TlSnTe2 (P-3m1) | r2SCAN+rVV10 | formation energy from the elements -0.3 eV per atom